compound, space group, functional, "electron λ_mfp (300 K, r2SCAN) [nm]"
tetragonal SnP, -, "phonons alone in r2SCAN, at 300 K", 15.1
LiNiGe, "P4/nmm, No. 129", "phonons alone in r2SCAN, at 300 K", 6.2
GaTi4N3, P63/mmc, "phonons alone in r2SCAN, at 300 K", 10.7
HoNi2Si2, "I4/mmm, No. 139", "phonons alone in r2SCAN, at 300 K", 7.0